First-principles data

MgRuCuGa (Pmmm) was studied in DFT (r2SCAN), where its conventional cell volume equals 55.20 Å³, its number of formula units Z equals 1 and its volume per atom equals 13.80 Å³.